{"formula": "AlBNi3", "sg": "P63/mmc", "xc": "r2SCAN", "unscreened free-carrier plasma energy ħω_p [eV]": 4.36, "lowest plasmon frequency [eV]": 17.44, "localized surface plasmon resonance quality factor −ε1/ε2 at 633 nm": 0.32, "solar absorptivity of the opaque material [%]": 44, "T_lum (film thickness 10 nm) [%]": 45, "bandwidth of hyperbolic dispersion [eV]": 0.00}
{"formula": "Fe5Ir", "sg": "Cmmm", "xc": "r2SCAN", "unscreened free-carrier plasma energy ħω_p [eV]": 5.41, "minimum principal-axis bare plasma energy ħω_p,min [eV]": 5.31, "lowest plasmon frequency [eV]": 15.45, "localized surface plasmon resonance quality factor −ε1/ε2 at 633 nm": 0.09, "solar absorptivity of the opaque material [%]": 39, "T_lum (film thickness 10 nm) [%]": 22}
{"formula": "Ge4PdRh3", "sg": "Pm", "xc": "r2SCAN", "unscreened free-carrier plasma energy ħω_p [eV]": 3.57, "minimum principal-axis bare plasma energy ħω_p,min [eV]": 1.88, "lowest plasmon frequency [eV]": 19.61, "solar absorptivity of the opaque material [%]": 50, "T_lum (film thickness 10 nm) [%]": 20, "bandwidth of hyperbolic dispersion [eV]": 0.01}
{"formula": "Co3ErSi2", "sg": "Imma", "xc": "r2SCAN", "unscreened free-carrier plasma energy ħω_p [eV]": 2.72, "minimum principal-axis bare plasma energy ħω_p,min [eV]": 1.84, "lowest plasmon frequency [eV]": 19.54, "localized surface plasmon resonance quality factor −ε1/ε2 at 633 nm": 0.03, "solar absorptivity of the opaque material [%]": 47, "T_lum (film thickness 10 nm) [%]": 30}
{"formula": "Ag2ScZn9", "sg": "R-3m", "xc": "r2SCAN", "unscreened free-carrier plasma energy ħω_p [eV]": 3.47, "minimum principal-axis bare plasma energy ħω_p,min [eV]": 3.39, "lowest plasmon frequency [eV]": 11.74, "solar absorptivity of the opaque material [%]": 37, "T_lum (film thickness 10 nm) [%]": 15, "bandwidth of hyperbolic dispersion [eV]": 0.00}
{"formula": "CaGeRhSi2", "sg": "I4mm", "xc": "r2SCAN", "unscreened free-carrier plasma energy ħω_p [eV]": 4.33, "minimum principal-axis bare plasma energy ħω_p,min [eV]": 4.25, "lowest plasmon frequency [eV]": 16.86, "localized surface plasmon resonance quality factor −ε1/ε2 at 633 nm": 0.50, "solar absorptivity of the opaque material [%]": 39, "T_lum (film thickness 10 nm) [%]": 34}
{"formula": "ZrTe3", "sg": "P21/m", "xc": "r2SCAN+rVV10", "unscreened free-carrier plasma energy ħω_p [eV]": 3.33, "minimum principal-axis bare plasma energy ħω_p,min [eV]": 0.74, "lowest plasmon frequency [eV]": 17.29, "solar absorptivity of the opaque material [%]": 57, "T_lum (film thickness 10 nm) [%]": 47, "bandwidth of hyperbolic dispersion [eV]": 0.26}
{"formula": "Al6AuDy2Si4", "sg": "R-3m", "xc": "r2SCAN", "unscreened free-carrier plasma energy ħω_p [eV]": 4.18, "minimum principal-axis bare plasma energy ħω_p,min [eV]": 1.42, "lowest plasmon frequency [eV]": 15.72, "solar absorptivity of the opaque material [%]": 48, "T_lum (film thickness 10 nm) [%]": 23, "bandwidth of hyperbolic dispersion [eV]": 0.48}
{"formula": "CoPPt", "sg": "P4/nmm", "xc": "r2SCAN", "unscreened free-carrier plasma energy ħω_p [eV]": 2.68, "minimum principal-axis bare plasma energy ħω_p,min [eV]": 2.62, "lowest plasmon frequency [eV]": 22.90, "solar absorptivity of the opaque material [%]": 51, "T_lum (film thickness 10 nm) [%]": 32, "bandwidth of hyperbolic dispersion [eV]": 0.00}
{"formula": "CuSn", "sg": "Cmcm", "xc": "r2SCAN", "unscreened free-carrier plasma energy ħω_p [eV]": 8.39, "minimum principal-axis bare plasma energy ħω_p,min [eV]": 7.63, "lowest plasmon frequency [eV]": 14.20, "localized surface plasmon resonance quality factor −ε1/ε2 at 633 nm": 0.86, "solar absorptivity of the opaque material [%]": 22, "T_lum (film thickness 10 nm) [%]": 17}
{"formula": "B6CaW2", "sg": "Immm", "xc": "r2SCAN", "unscreened free-carrier plasma energy ħω_p [eV]": 4.62, "minimum principal-axis bare plasma energy ħω_p,min [eV]": 4.11, "lowest plasmon frequency [eV]": 20.90, "solar absorptivity of the opaque material [%]": 47, "T_lum (film thickness 10 nm) [%]": 33, "bandwidth of hyperbolic dispersion [eV]": 0.00}
{"formula": "Ge2Th3", "sg": "P4/mbm", "xc": "r2SCAN", "unscreened free-carrier plasma energy ħω_p [eV]": 3.08, "minimum principal-axis bare plasma energy ħω_p,min [eV]": 2.88, "lowest plasmon frequency [eV]": 14.84, "localized surface plasmon resonance quality factor −ε1/ε2 at 633 nm": 0.18, "solar absorptivity of the opaque material [%]": 38, "T_lum (film thickness 10 nm) [%]": 21}